Simulation summary

Formula	Space group	System	Functional	Remark	V/N [Å3/atom]
MnPdCuSn	R-3m	-	r2SCAN	-	15.7
HfMo8Ga	P-1	no spin	r2SCAN	-	16.0
Na3CdO(PO4)	Pna21	-	r2SCAN	-	12.9
Mo4S5TeSe2	Pm	-	GFN1-xTB (tight binding)	doubtful: it relaxed to a cell whose proportions differ from the given one's by over 8%	18.7